| formula | space group | case | theory | remark | result | observed |
|---|---|---|---|---|---|---|
| lead rhenium fluoride Pb2ReF8 | P-1 | - | r2SCAN+rVV10 | - | mean Re spin magnetic moment including the spin polarization it induces 3 μ_B | - |
| calcium gallium sulfide CaGa2S4 | Fddd | silicon replacing gallium, site 32h at 0.12 0.26 0.75, in the growth that favours it most | r2SCAN with HSE06 band edges | - | E_form at the VBM (q = +1) -1.69 eV; E_form at the VBM (q = -1) 4.86 eV | - |
| Ba2GdPaO6 | C2/m | - | r2SCAN meta-GGA | - | electron DOS mass m_de 31 m_0; N_c at 300 K 4.3e+21 per cm³; E(next same-spin CB) − E(lowest CB) 0.40 eV; absolute energy difference between the majority- and minority-spin conduction band edges 0.01 eV; effective mass (holes) 1.3 m_0; density of states effective mass of holes 2.2 m_0 | - |
| Pd2PtAg2 intermetallic | R-3m | - | r2SCAN meta-GGA | - | EFG tensor eigenvalue V_zz for Pd -2.05 ×10²¹ V/m²; η_Q(Pd) 0.00; magnitude of the Pd quadrupole coupling constant 32.7 MHz; highest pure quadrupole resonance frequency of palladium 9.81 MHz; EFG tensor eigenvalue V_zz for Ag -1.24 ×10²¹ V/m²; η_Q(Ag) 0.00 | - |
| delafossite LaCuO2 | - | nitrogen replacing oxygen | r2SCAN with HSE06 band edges | - | unpaired-electron count n_unp at a net charge of +1 2; unpaired-electron count n_unp at a net charge of 0 1; unpaired-electron count n_unp at a net charge of -1 0.00 | - |
| Cs3AgS2 | R-3c | - | r2SCAN+rVV10 | - | cell volume per atom 39.6 A^3/atom | - |
| La3MgPt intermetallic | C2/m | - | r2SCAN meta-GGA | - | average La Bader charge 0.91 e; average Mg Bader charge -0.74 e; average Pt Bader charge -1.98 e | - |
| strontium zirconium nitride SrZrN2 | P4/nmm | - | r2SCAN meta-GGA | - | electron Fröhlich coupling constant 1.46; polaron binding energy for electrons 75 meV; polaron mass for electrons 0.59 m_0; Fröhlich α (holes) 1.95; hole polaron binding energy 100 meV; hole-polaron mass m_pol 1.1 m_0 | - |
| InAl3P3Sb | Pmm2 | -1.5% biaxial strain in the (001) plane | HSE06 hybrid DFT | - | theoretical minimum vertical band gap 1.560 eV; E(ε) − E(0) 3.918 meV per atom; mean in-plane stress σ_∥ (positive = tensile) -1.788 GPa | - |
| Mn3CoB4 | Pm | (100) surface, ending in CoB over MnB and, on the other side, ending in MnB over MnB and MnB | r2SCAN meta-GGA | - | average surface energy 2.83 J m-2; mean tensile surface stress averaged over in-plane directions 2.0 N/m | - |
| BaCuAg intermetallic | P-6m2 | - | r2SCAN meta-GGA | - | ε_2^inter(3 eV) 6.9; ε_2^inter(5 eV) 3.9 | - |
| YbBi2 intermetallic | Cmcm | - | r2SCAN+rVV10 | - | stiffness matrix element C11 71.9 GPa; stiffness matrix element C12 28.4 GPa; stiffness matrix element C13 50.4 GPa; stiffness matrix element C22 71.6 GPa; stiffness matrix element C23 34.1 GPa; stiffness matrix element C33 76.6 GPa | - |
| GaN/a-Sr0.7Si0.3O1.3 interface | - | - | r2SCAN with hybrid band edges | a learned potential made the glass; this method failed a lab check: barrier for electrons | conduction-band edge of Sr0.7Si0.3O1.3 above that of GaN 1.974 eV | - |
| gold niobium nitride Au2Nb4N3 | R-3m | - | r2SCAN meta-GGA | - | total magnetic moment per atom 0.00 μB per atom | - |
| Cs3SrAs2O6 | P-3m1 | - | r2SCAN meta-GGA | - | EFG tensor eigenvalue V_zz for Sr 1.24 ×10²¹ V/m²; η_Q(Sr) 0.00; magnitude of the Sr quadrupole coupling constant 9.12 MHz; highest pure quadrupole resonance frequency of strontium 1.52 MHz; EFG tensor eigenvalue V_zz for As -13.9 ×10²¹ V/m²; η_Q(As) 0.00 | - |
| gallium sulfide Ga2S3 | Imm2 | missing sulfur atom, site 2a at 0 0 0.24 | r2SCAN with HSE06 band edges | - | FWHM at 300 K of the luminescence from hole capture by a centre of charge -1 0.43 eV | - |
| strontium tantalum nitride Sr2TaN3 | C2/c | - | MACE-MPA-0 (machine-learned potential) | - | ΔE_f -1.21 eV per atom | - |
| vanadium cobalt nickel silicide V2CoNi2Si4 | P3m1 | - | DFT (PBEsol) | - | K_0 179 GPa | - |
| uranium cobalt phosphide UCo2P2 | P4/nmm | - | r2SCAN meta-GGA | - | maximum spin moment within an atomic sphere 1.91 μ_B | - |
| C18H14N2O4Zn | C2/c | - | r2SCAN+rVV10 | - | ⟨V_Bader⟩(N) 13.6 Å³; ⟨V_Bader⟩(H) 6.4 Å³; ⟨V_Bader⟩(Zn) 10.9 Å³; ⟨V_Bader⟩(C) 10.5 Å³; ⟨V_Bader⟩(O) 16.8 Å³ | - |
| HgZnS2 | P-4m2 | Er on Hg's site | r2SCAN with HSE06 band edges | 4f levels left out | (0/+) CTL above the VBM 1.53 eV; (0/+) CTL below the CBM 0.01 eV | - |
| La2O2(CN2) | P-3m1 | mobile electrons | HSE06+SOC | - | thermoelectric power at 600 K and a carrier density of 1e+18 cm⁻³ -717 μV/K; thermoelectric power at 600 K and a carrier density of 1e+19 cm⁻³ -519 μV/K; thermoelectric power at 600 K and a carrier density of 1e+20 cm⁻³ -322 μV/K; thermoelectric power at 600 K and a carrier density of 1e+21 cm⁻³ -136 μV/K | - |
| Fe5ZnGa2 | I4/mmm | - | r2SCAN+SOC | - | magnetization due to electron spin 1.46 T | - |
| BiTeO4 | C2 | missing oxygen atom, site 4c at 0.1 0.3 0.36 | r2SCAN with HSE06 band edges | further charges may be stable | (0/2+) CTL above the VBM 1.59 eV; (0/2+) CTL below the CBM 2.15 eV | - |
| KInH2F4 | I422 | - | mBJ | - | theoretical bandgap energy 4.79 eV | - |
| LaCo2Zn3 intermetallic | Pmma | - | r2SCAN meta-GGA | - | nearest-neighbour Co–Zn distance 2.48 Å; NN Zn–Zn separation 2.58 Å; nearest-neighbour La–Co distance 2.94 Å | - |
| YRhAgIn intermetallic | F-43m | - | r2SCAN meta-GGA | - | nearest-neighbour Rh–In distance 2.94 Å; nearest-neighbour Y–Ag distance 2.94 Å; nearest-neighbour Y–Rh distance 2.94 Å | - |
| trigonal Se | - | +3% uniaxial strain along [0001] | r2SCAN+D3(BJ) | - | min. optical phonon freq. at Γ (imag. as negative) 107.4 cm-1; average lattice thermal conductivity at 300 K 2.690 W m-1 K-1; lattice thermal conductivity parallel to c (300 K) 5.897 W m-1 K-1; direction-averaged lattice contribution to the thermal conductivity at 300 K with every element isotopically pure 2.747 W m-1 K-1 | unstrained Se (P3121): thermal conductivity = 2.04 W/(m K) (300 K); unstrained Se (gray, P3121): thermal conductivity = 4.52 W/(m K) (along c, 300 K) |
| Co3AuSb12 | R-3 | - | HSE06 hybrid DFT | - | size of the largest magnetic moment inside any cobalt atomic sphere 1.00 μ_B | - |
| Pb | Im-3m | - | r2SCAN meta-GGA | - | N(E_F) with SOC 0.66 per eV per atom | - |
| Ca3Pt2 intermetallic | P-3m1 | - | r2SCAN meta-GGA | - | average Ca Bader charge 1.32 e; average Pt Bader charge -1.98 e | - |
| Sc2MgAg intermetallic | P4/mmm | - | r2SCAN meta-GGA | - | spectral extent of optical hyperbolicity 0.00 eV; mean imaginary dielectric constant ε₂ due to interband transitions at wavelengths of 800 to 2500 nm 36 | - |